Simulation summary

- trigonal manganese(II) bromide (#164): r2SCAN+rVV10 bipolar splitting energy 0.47 eV
- LiMnCrCl6 (R3): DFT (r2SCAN) bipolar splitting energy 0.55 eV